Computed values

crystal & theory & work of interfacial separation [J/m^2] & minimum distance across the interface d_min [Å] & CPD [eV] \\
\hline
cubic ScAl₃(100) deposited on bcc Cr(100) & r²SCAN+rVV10 & 4.07 & 2.62 & 0.64 \\
cubic PdCu₃(100) deposited on hexagonal SrAg₅(112̄1) & r²SCAN+rVV10 & 2.55 & 2.59 & 1.25 \\